Computed values

| Formula | Space group | Case | Functional | Result |
|---|---|---|---|---|
| hexagonal BaNiO3 (10-10) deposited on orthorhombic Li2PdO2 (001) | - | - | r2SCAN+rVV10 with HSE06 band edges | valence band discontinuity ΔEv (positive if higher in BaNiO3) -1.67 eV; conduction band discontinuity ΔEc (positive if higher in BaNiO3) -1.72 eV |
| Hg3Zn3Se4Te2 | Cm | (100) in-plane biaxial strain of +0.8% | hybrid DFT (HSE06) | theoretical E_gap 0.74 eV |
| Mn4N3 | I4/mmm | - | the RPA on formation and cohesion (on r2SCAN's orbitals) | RPA atomization energy per atom 3.83 eV/atom |
| YRhP | P213 | - | DFT (r2SCAN) | yttrium electric field gradient (Vzz) 3.50 ×10²¹ V/m²; asymmetry parameter η of the Y EFG tensor 0.00; rhodium electric field gradient (Vzz) 6.35 ×10²¹ V/m²; asymmetry parameter η of the Rh EFG tensor 0.00; phosphorus electric field gradient (Vzz) -0.17 ×10²¹ V/m²; asymmetry parameter η of the P EFG tensor 0.00 |